Computed values

HgAg2GeS4 (space group Pc), Al_{Ge} by r2SCAN with HSE06 band edges => (0/1-) defect level above the top of the valence band 0.06 eV, (0/1-) defect level below the bottom of the conduction band 1.48 eV
Al4V3MnY2C2 (space group Fmmm) by AM05 (remark: not the ground state) => net spin moment 0.2 μ_B/atom
ZnAg2SeBr2 (space group Cmc2_1) by r2SCAN+rVV10 shifted to the HSE06 gap => calculated absorption onset relative to the band gap 0.23 eV, E_onset (direct absorption, α = 10/μm) 3.83 eV, absorption coefficient at 589 nm from direct transitions 0.00 per μm, photovoltaic efficiency limit of a 0.5 μm film from direct optical transitions 11.1 %
Fe2SiS4 (space group Pnma) by r2SCAN => closest Si–S contact distance 2.12 angstrom, closest Fe–S contact distance 2.42 angstrom
MoO3(100)/cubic ZrO2(110) interface by r2SCAN+rVV10 with HSE06 band edges => hole barrier from MoO3 into ZrO2 -1.93 eV, electron barrier from ZrO2 into MoO3 -3.72 eV
W5Si6 (space group I4/mmm) by r2SCAN => compression modulus 251 GPa
ScBi2YO6 (space group R3) by r2SCAN => compression modulus 66 GPa
BiCsSeS (space group R3m) by HSE06 => calculated E_g 1.8 eV
LiV2O6H (space group C2/c) by r2SCAN => effective mass of holes at 7° to the a-axis 2.5 mₑ, hole effective mass at 7 degrees from the direction perpendicular to the ab plane 12 mₑ, hole effective mass along [010] 27 mₑ
CeLi2N2 (space group P-3m1) by r2SCANh => volume per atom 12 A^3/atom
CsKIrF6 (space group P312) by r2SCAN => calculated smallest direct band-gap energy E_g,dir 0.59 eV
SnCaS3 (space group R-3) by r2SCAN => square root of the per-axis mean-square displacement (MSD) of Ca at 298 K 0.108 angstrom, square root of the per-axis mean-square displacement (MSD) of Sn at 298 K 0.093 angstrom, square root of the per-axis mean-square displacement (MSD) of S at 298 K 0.104 angstrom
PdRh3Y4 (space group P4/mmm) by r2SCAN => N(E) within ~0.2 eV of E_F 0.514 states/eV per atom
NiAs-type MoN(10-11) surface, Mo-terminated, with N beneath and, on the other side, N-terminated, with Mo beneath by r2SCAN => surface energy averaged over both terminations 2.30 J/m2, half the trace of the mean surface stress tensor (tensile positive) 2.4 N/m
Bi3In3TeSe5 (space group Cm) by MACE-MPA-0 (machine-learned potential) => formation energy from the elements -0.4 eV per atom
Zn on ZnSe(110) by r2SCAN with HSE06 band edges (remark: this method failed a lab check: a barrier's change between two contacts on one III–V crystal; this method failed a lab check: a barrier's change between two nitrides or other such compounds on Si or Ge) => n-SBH 0.70 eV, p-SBH 1.59 eV [experiment: Zn on ZnSe: Schottky barrier for electrons 0.85 eV ((001) face, laterally homogeneous contact)]
Rh2AuBe3 (space group P4/mmm) by r2SCAN => reflectance at 450 nm 52 %, reflectance at 550 nm 56 %, reflectance at 633 nm 54 %, reflectance at 650 nm 54 %
CdHg2Te2Se (space group Cmc2_1), hole carriers by r2SCAN+SOC (remark: The undoped crystal's own electrons and holes change the coefficient by 10 μV/K or more up to 10¹⁹ per cm³ at 300 K, up to 10²⁰ at 600 K and up to 10²⁰ at 900 K, and the second set's often at heavier doping and lower temperature too. Those values, of which some even have their sign reversed, hang on the gap, and on giving electrons and holes the same relaxation time. r2SCAN can close a real gap. HSE06 gives these bands a gap of 0.25 eV) => maximum power factor divided by relaxation time at 300 K 4.0 ×10¹⁰ W/(m K² s), maximum power factor divided by relaxation time at 600 K 12 ×10¹⁰ W/(m K² s), maximum power factor divided by relaxation time at 900 K 21 ×10¹⁰ W/(m K² s)
Zr3Pd4Bi4 (space group I-42m) by r2SCAN (remark: signs depend on the cell's orientation) => optical-phonon contribution to the Pockels tensor element r41 -0.49 pm/V, optical-phonon contribution to the Pockels tensor element r63 -0.55 pm/V
ZnIn2Te4 (space group I-4) by r2SCAN+rVV10 => rms vibrational amplitude of zinc in the c direction at 298 K 0.134 angstrom, Zn RMS displacement ⊥ c at 298 K 0.132 angstrom, rms vibrational amplitude of indium in the c direction at 298 K 0.123 angstrom, In RMS displacement ⊥ c at 298 K 0.126 angstrom, rms vibrational amplitude of tellurium in the c direction at 298 K 0.120 angstrom, Te RMS displacement ⊥ c at 298 K 0.119 angstrom
PtPd2BaAs2 (space group I4/mmm) by r2SCAN => electronic density of states at the Fermi level N(E_F) 0.41 per eV per atom
Ga4RhLaGe2 (space group P4/mmm) by r2SCAN+DMFT at 600 K with a fixed double counting => proportion of states on the magnetic ions at the poorer edge of the DMFT band gap, defined as 0 if the gap is absent or set by a broad band 0.00 %
VS3 (space group Cmcm), same cell size and shape as NbS3 by r2SCAN+D3(BJ) => net spin moment 0.2 μ_B/atom
film of GaS(0001) on TaBO4(100) by r2SCAN+rVV10 => work per unit area to separate the interface into two free surfaces 0.30 J/m2, shortest interatomic distance across the interface 3.08 angstrom, interface dipole Δ 0.01 eV